DFT results

We ran r2SCAN on HfTlCsO3 (space group Cmcm) and found that its volume of the conventional unit cell is 531.1 Å³ and its number of formula units Z is 4.